LaSiO in No. 12 was studied in SevenNet-0 (machine-learned potential), where its cell volume (Z = 4) equals 244.8 Å³ and its volume per atom equals 20.40 Å³.
Within r²SCAN, La4Ni3Ir in Pmm2 is found to have a unit cell volume (Z = 1) of 184.7 Å³ and a volume per atom of 23.09 Å³.
Within HSE06, HfNi₂Ru₄Zn in No. 38 is found to have a cell volume (16 atoms) of 217.5 Å³.
Within rev-vdW-DF2, selenium disulfide (SeS₂) in No. 5 (remark: doubtful: it relaxed to a cell whose proportions differ from the given one's by over 8%) is found to have a cell volume of 146.0 Å³ and a number of atoms in the cell of 6.
CdSnNAs in R3m was studied in PBEsol, where its unit cell volume (hexagonal axes, 12 atoms) equals 251.6 Å³.
Sc₃CuN in No. 63 was studied in r²SCAN, where its unit cell volume (Z = 4) equals 326.6 Å³.
Within PET-MAD-S 1.6 (machine-learned potential), Zr₄TiNb₃Ge₄ in No. 121 is found to have a volume of the unit cell of 447.9 Å³ and a number of formula units Z of 2.
MgAl in No. 12 was studied in MS0, where its cell volume equals 154.7 Å³ and its number of formula units Z equals 4.
Within HSE06, Nb₂CoIrPb₂ in No. 115 is found to have a cell volume V (6 atoms) of 115.1 Å³.
SnPt₃SSe₇ in No. 156 was studied in PBE+D3(BJ), where its cell volume (Z = 1) equals 250.6 Å³.
HfPd₂ in No. 139 was studied in r²SCAN, where its conventional cell volume (6 atoms) equals 101.0 Å³ and its volume per atom equals 16.83 Å³.
C₂H₁₀N₁₂O in No. 2 was studied in r²SCAN+rVV10, where its conventional cell volume equals 407.5 Å³ and its number of formula units Z equals 2.
Within r²SCAN+U, Cs₂CrI₄Br in No. 123 is found to have a volume of the unit cell (16 atoms) of 726.4 Å³.
K₂Li₂ZrTe₄ in No. 21 was studied in PBEsol, where its cell volume equals 595.5 Å³ and its number of formula units Z equals 2.
Within r²SCAN+rVV10, HgMgSe₂ in No. 59 is found to have a unit-cell volume of 216.2 Å³ and a number of formula units Z of 2.
Within r²SCAN+SOC, Ag2ZnGeS4 in I-42m is found to have a volume of the conventional unit cell (Z = 2) of 342.9 Å³.